Task: estimate the r2SCAN+U+rVV10 result for Hg2CrF8 [C2/m].
Answer: magnetic moment at the Cr site 1.63 μ_B